Formula	Space group	System	Theory	Result
Ca₂Rh₂Zn	Immm, No. 71	-	DFT-r2SCAN	E_hull 0.0 meV/atom; crystal binding energy relative to isolated atoms 3.79 eV/atom; density of states at the Fermi energy 0.43 per eV per atom; bare Sommerfeld coefficient 5.10 mJ/(mol K²); mass density 5.82 g/cm³
RuInSn	P4/mbm, No. 127	-	PBEsol+DMFT	linear specific heat coefficient γ 3.870 mJ/(mol K²)
V₂CN	Amm2, No. 38	in the unit cell of Ta₂CN	PBEsol+DMFT	linear specific heat coefficient γ 6.412 mJ/(mol K²)
Ba₂NiSi₃	Fmmm, No. 69	-	DFT-r2SCAN	E_hull 71 meV/atom; crystal binding energy relative to isolated atoms 4.27 eV/atom; density of states at the Fermi energy 0.70 per eV per atom; bare Sommerfeld coefficient 9.90 mJ/(mol K²); mass density 4.68 g/cm³